Computed values

formula & symmetry & theory & result \\
\hline
wurtzite-stannite copper cadmium germanium sulfide & - & rev-vdW-DF2 & unit cell volume 320.3 Å³; number of atoms in the cell 16 \\
SrZn$_{5}$P$_{4}$ (strontium zinc phosphide) & I-4m2, #119 & LAK & cell volume (20 atoms) 395.2 Å³; volume per atom 19.76 Å³ \\
CGe$_{3}$Si$_{4}$ & P-43m, #215 & LDA & cell volume V 139.2 Å³; number of atoms in the cell 8 \\
In-Ga-Sn compound InGa$_{2}$Sn & Cmcm, #63 & r2SCAN & cell volume (Z = 4) 367.8 Å³ \\
HfO$_{6}$TeZn & P321, #150 & r2SCANh & cell volume 310.0 Å³; number of formula units Z 3 \\
Co2Ni2GeSi3 & Pm & GFN1-xTB (tight binding) & unit cell volume 103.4 Å³; number of atoms in the cell 8 \\
aluminum niobate & C2/c, #15 & r2SCAN+rVV10 & unit-cell volume (Z = 4) 225.5 Å³ \\
Co-Pt compound Co$_{2}$Pt$_{7}$ & P-31m, #162 & rMS-RPBEl & conventional cell volume (Z = 1) 129.1 Å³ \\
Al$_{2}$CrCuIr$_{2}$Zr$_{2}$ & P-4m2, #115 & r2SCAN & unit cell volume 125.9 Å³; number of atoms in the cell 8 \\
KNdW2O8 & C2/m & HSE06 & volume of the conventional unit cell 671.5 Å³; number of formula units Z 4; volume per atom 13.99 Å³ \\
Ca2Au2SeTeF2 & P4mm & vdW-DF3-opt2 & unit cell volume (8 atoms) 153.2 Å³ \\
Th$_{3}$Si$_{2}$ (thorium silicide) & P4/mbm, #127 & r2SCAN-L & unit cell volume 258.3 Å³; number of atoms in the cell 10 \\
Ta-Al compound TaAl$_{2}$ & P4/mmm, #123 & TPSS & volume of the unit cell (Z = 1) 63.24 Å³ \\
YCrMoN$_{4}$ (yttrium chromium molybdenum nitride) & Pmmn, #59 & r2SCAN & unit cell volume (28 atoms) 320.6 Å³; volume per atom 11.45 Å³ \\
CrCl (chromium chloride) & Cmcm, #63 & r2SCAN+U & cell volume 176.0 Å³; number of atoms in the cell 8; volume per atom 22.00 Å³ \\
Pd$_{15}$Sb (palladium antimonide) & P4/mmm, #123 & r2SCAN & cell volume 243.4 Å³; number of formula units Z 1 \\
In6As2Se5S & Cm & r2SCAN+rVV10 & cell volume V 787.1 Å³; number of formula units Z 2 \\
OSSb & I4/mmm, #139 & AM05 & unit cell volume 210.3 Å³; number of formula units Z 4; volume per atom 17.53 Å³ \\
K$_{2}$MgFeH$_{6}$ (potassium magnesium iron hydride) & Fm-3m, #225 & r2SCAN & unit cell volume (40 atoms) 430.8 Å³ \\
scandium oxide & P4$_{2}$/mcm, #132 & MACE-MPA-0 (machine-learned potential) & cell volume (Z = 2) 134.9 Å³; volume per atom 13.49 Å³ \\
Mg-Zn compound MgZn & Pmma, #51 & PBEsol & unit-cell volume (4 atoms) 66.55 Å³ \\
Se$_{2}$Te$_{2}$TiZr & P2/m, #10 & r2SCAN+D3(BJ) & conventional cell volume 317.9 Å³; number of formula units Z 2 \\
Ca$_{4}$GaInIr$_{2}$N$_{2}$ & I4/mmm, #139 & HSE06 & unit cell volume (20 atoms) 390.2 Å³ \\
HfNbF6 & Fm-3m & r2SCAN & volume of the conventional unit cell (Z = 4) 573.3 Å³; volume per atom 17.92 Å³ \\